When trigonal BiPdPtO6 (P-31c, No. 163) is calculated with r2SCAN, the wavelength at the reflectance minimum is 440 nm and the reflectance R(λ_dip) is 24 %.
We ran r2SCAN on tetragonal MgZrCo2 (P4/mmm, No. 123) and found that its wavelength at the reflectance minimum is 420 nm and its reflectance R(λ_dip) is 46 %.
We ran r2SCAN on tetragonal LaVSi (P4/nmm, No. 129) and found that its wavelength at the reflectance minimum is 500 nm and its reflectance R(λ_dip) is 44 %.
When orthorhombic Ce2Si7 (Cmmm, No. 65) is calculated with r2SCAN, the wavelength at the reflectance minimum is 440 nm and the reflectance R(λ_dip) is 63 %.
We ran r²SCAN+rVV10 on trigonal LaZnSb (P3m1, No. 156) and found that its wavelength at the reflectance minimum is 450 nm and its reflectance R(λ_dip) is 41 %.
We ran r2SCAN on NbVFe4 (F-43m) and found that its wavelength at the reflectance minimum is 390 nm and its reflectance R(λ_dip) is 51 %.
When tetragonal ScRhCuZn (I-4m2, No. 119) is calculated with r2SCAN, the wavelength at the reflectance minimum is 600 nm and the reflectance R(λ_dip) is 48 %.
We ran r2SCAN on hexagonal CeRu3B2 (P6/mmm, No. 191) and found that its wavelength at the reflectance minimum is 420 nm and its reflectance R(λ_dip) is 47 %.